Computed values

[HSE] lanthanum tantalum oxynitride [Fmmm, no. 69]: unit cell volume (40 atoms) = 520.8 Å³, volume per atom = 13.02 Å³
[SCAN] CsCl-type AlPd: unit cell volume (Z = 1) = 27.88 Å³
[SevenNet-0 (machine-learned potential)] B2 NiAl [Pm-3m]: unit cell volume = 24.04 Å³, number of formula units Z = 1
[vdW-DF-C09] Ba2HfTaO6 [P4/mmm]: unit cell volume (Z = 1) = 140.0 Å³
[AM05] RbKPtC2 [P3m1, no. 156]: unit cell volume (Z = 1) = 126.3 Å³
[SevenNet-0 (machine-learned potential)] HfZr2SiO8 [Cm]: unit cell volume (Z = 2) = 318.5 Å³
[r2SCAN+rVV10] gallium niobate [P2/c, no. 13]: unit cell volume = 126.3 Å³, number of atoms in the cell = 12
[GGA-PBEsol] CsO2I [C2/c, no. 15]: unit cell volume = 365.3 Å³, number of atoms in the cell = 16
[r²SCAN] MoSi [P4/nmm]: unit cell volume = 55.68 Å³, number of atoms in the cell = 4, volume per atom = 13.92 Å³
[GGA-PBEsol] VWAl [P3m1, no. 156]: unit cell volume = 43.54 Å³, number of atoms in the cell = 3
[r²SCAN] Y3Ga4 [Cmcm, no. 63]: unit cell volume (28 atoms) = 621.3 Å³
[MACE-MPA-0 (machine-learned potential)] double perovskite Sr2InReO6: unit cell volume = 273.8 Å³, number of formula units Z = 2